First-principles data

According to r2SCAN with the coupling to phonons, orthorhombic Ta3B8 (Fmmm) has an electronic specific heat coefficient γ calculated with r2SCAN of 5.46 mJ/(mol K²).

According to HSE06, Sc2GaN3 (I4/mmm) (at 6 GPa) has a relative volume variation of -2.599 %.